Calculated properties

According to r²SCAN+rVV10 with HSE06 band edges, Pbcn Mo2C(111) on I4/mmm Sr4As2O(001) (remark: this method failed a lab check: a barrier's change between two metals on one substrate) has an electron barrier of 0.330 eV and a hole barrier of 1.42 eV. In experiments on Pb on Si, the Schottky barrier for electrons is 0.79 eV (300 K, n-type, highest reported value) and the Schottky barrier for holes is 0.55 eV (300 K, p-type). At the r²SCAN with HSE06 band edges level, Pb on Si(110) shows an electron barrier of 0.71 eV and a hole barrier of 0.41 eV. According to r²SCAN+rVV10 with HSE06 band edges, hexagonal Zn(0001) on orthorhombic AlGaN$_2$(010) [wurtzite (10-10)] (remark: this method failed a lab check: a barrier's change between two metals on one substrate) has an electron barrier of 2.01 eV and a hole barrier of 2.38 eV. At the r²SCAN with HSE06 band edges level, the ZnTe(110)/V interface (remark: this method failed a lab check: a barrier's change between two contacts on one III–V crystal; this method failed a lab check: a barrier's change between two nitrides or other such compounds on Si or Ge) shows an electron barrier of 0.79 eV and a hole barrier of 1.16 eV.